With GGA-PBEsol, we obtain for Co2FeNi in I-4m2 a total spin moment per formula unit of 6.30 μB. With r²SCAN+rVV10, we obtain for CsCuSe3Th in Cmcm a total spin moment per formula unit of 0.00 μB. Calculations on Bi2FeAlO6 in C2/m with LDA+U (remark: doubtful; other calculations of this phase find no net moment) yield a total spin moment per formula unit of 4.94 μB. Calculations on F6FeGe2 in C2/c with r²SCAN+U+rVV10 yield a total spin moment per formula unit of 0.00 μB. Calculations on FeMn2Na3O6 in C2/m with r²SCAN+U+rVV10 yield a total spin moment per formula unit of 0.00 μB. Calculations on δ-AlHO2 in Pnnm with GGA-PBE yield a total spin moment per formula unit of 0.00 μB. With r²SCAN, we obtain for LaB7C3N4 in P63/m a total spin moment per formula unit of 0.00 μB. With HSE, we obtain for Ge2LiN3 in Cmc21 a total spin moment per formula unit of 0.00 μB. With r²SCAN+U, we obtain for Mo17O24 in R-3 a total spin moment per formula unit of 0.00 μB. With r²SCAN+rVV10, we obtain for BFe6Si2 in P-62m a total spin moment per formula unit of 13.36 μB. With HSE, we obtain for Ag2Ba2BiSb in P-6m2 a total spin moment per formula unit of 0.00 μB. Calculations on Mn2Os in Cmcm with r²SCAN yield a total spin moment per formula unit of 0.00 μB. Calculations on Ge6Sb4Si65 in R3 with HSE yield a total spin moment per formula unit of 0.00 μB. Calculations on Lu2O5RbSc in P3m1 with r²SCAN+rVV10 yield a total spin moment per formula unit of 0.00 μB. Calculations on CaO6SrTi2 in Pmc21 with r²SCAN yield a total spin moment per formula unit of 0.00 μB. Calculations on BiKO6Ti2 in Pmma with GGA-PBEsol yield a total spin moment per formula unit of 0.00 μB. Calculations on Zr8O2N3 in R-3m with r²SCAN yield a total spin moment per formula unit of 0.00 μB. With r²SCAN, we obtain for V2CS in P63/mmc a total spin moment per formula unit of 0.00 μB. With GGA-PBE, we obtain for FeMnNiPd in P4mm (remark: another spin order may be lower) a total spin moment per formula unit of 7.50 μB. Calculations on Co2NiPt in Cmmm with r²SCAN (remark: another spin order may be lower) yield a total spin moment per formula unit of 4.98 μB. Calculations on Cs2F6TlV in R-3m with r²SCAN+U yield a total spin moment per formula unit of 2.0 μB. With GGA-PBEsol, we obtain for L21 AlCrMn2 (remark: doubtful) a total spin moment per formula unit of 1.06 μB. Calculations on AsBNb2 in R3m with r²SCAN yield a total spin moment per formula unit of 0.00 μB. With r²SCAN+U, we obtain for Li2O10Si3V3 in C2/c a total spin moment per formula unit of 3.00 μB. With r²SCAN+rVV10, we obtain for W7Te12S14 in P3 a total spin moment per formula unit of 0.00 μB. With GGA-PBEsol, we obtain for Ti2CrN3 in Immm a total spin moment per formula unit of 1.88 μB. Calculations on LiNiF4 in Cmmm with PBE+U (remark: other calculations of this phase find no net moment) yield a total spin moment per formula unit of 3.0 μB. With r²SCAN, we obtain for Hf2N5RbZr2 in R3m a total spin moment per formula unit of 0.00 μB. Calculations on cubic perovskite cesium cadmium chloride with r²SCAN+rVV10 yield a total spin moment per formula unit of 0.00 μB. With r²SCAN, we obtain for Zr5Ta3N4 in P4/mmm a total spin moment per formula unit of 0.00 μB. With HSEsol, we obtain for SrMg7Hg8Zn16Se32 in P-42m a total spin moment per formula unit of 0.00 μB. Calculations on CdZn2O3 in Cc with r²SCANh yield a total spin moment per formula unit of 0.00 μB.